Simulation summary

Crystal	Space group	Theory	Result
ZnIn<sub>2</sub>TiO<sub>6</sub>	R3, #146	GGA-PBEsol	lowest optical phonon at the zone centre (negative if imaginary) 95.53 cm⁻¹; mean electronic relative permittivity 5.443; long-wavelength refractive index (mean over directions) 2.333; birefringence (extraordinary less ordinary index) -0.135
Pd3Au4Zn	C2/m	r2SCAN meta-GGA	electrons per atom (filled shells, Pd 4d) 9.4; band centre from the Fermi level (filled shells, Pd 4d) -2.29 eV; electrons per atom (filled shells, Au 5d) 9.7; band centre from the Fermi level (filled shells, Au 5d) -4.43 eV; electrons per atom (filled shells, Zn 3d) 10; band centre from the Fermi level (filled shells, Zn 3d) -7.57 eV